crystal; space group; system; method; energy of formation [eV per atom]
NSF; P1; -; r²SCAN+D4; -0.5
NaAlTi3O8; Cm; -; DFT-r2SCAN; -3.2
Ag2BiTeI3; Pm, #6; -; r²SCAN+D4; -0.3
BeZnS2; P3m1, #156; -; DFT-PBE; -0.9
KVW3O12; P1, #1; without spin polarization; DFT-r2SCAN; -2.4
Ta5VS4; Aem2, #39; without spin polarization; r²SCAN+rVV10; -0.9
CsNaS; P4/nmm, #129; -; PBE+D3(BJ); -1.2
In7Ta4F24; P-1; -; r²SCAN+rVV10; -2.8
Sr3Cu2S2F4; R-3m, #166; -; DFT-r2SCAN; -2.8
In2Pb4Sn; I4/mmm, #139; -; r²SCAN+rVV10; 0.0
Na4Ag2Se3; Immm, #71; -; DFT-HSE06; -0.9
ordered Hf0.5Zr0.5O2; P-1, #2; -; DFT-r2SCAN; -3.8